TaMnNiRh (I-4m2) by PET-OMat-S (machine-learned potential) => bulk modulus 170 GPa
TiVN (P3m1) by MACE-MPA-0 (machine-learned potential) => bulk modulus 176 GPa